First-principles data

MgTiIr₂ [Fm3̄m] | Meep, on r²SCAN with the gap of HSE06 | extinction ratio of the wire grid at 365 nm: 41.7 dB | transmittance of the wire-grid polariser at a wavelength of 365 nm: 63 %
Er₃Tl [Pnma], gap: HSE06, wavelength: 365, period: 100, width: 30, height: 150 | Meep, on r²SCAN | extinction ratio of the wire grid at 365 nm: 17.2 dB | transmittance of the wire-grid polariser at a wavelength of 365 nm: 63 %
Re₈CuAl₅ [P4/mmm] | Meep, on r²SCAN | extinction ratio of the wire grid at 365 nm: 47.7 dB | transmittance of the wire-grid polariser at a wavelength of 365 nm: 59 %
SmAuSb₂ [P4/nmm] | Meep, on r²SCAN | extinction ratio of the wire grid at 365 nm: 30.2 dB | transmittance of the wire-grid polariser at a wavelength of 365 nm: 68 %
YTaIr₂Sb₂ [I4̄2d] | Meep, on r²SCAN with the gap of HSE06 | extinction ratio of the wire grid at 365 nm: 52.8 dB | transmittance of the wire-grid polariser at a wavelength of 365 nm: 54 %
Ba₄NdIr₃O₁₂ [C2/m] | Meep, on r²SCAN with the gap of HSE06 | extinction ratio of the wire grid at 365 nm: 2.2 dB | transmittance of the wire-grid polariser at a wavelength of 365 nm: 67 %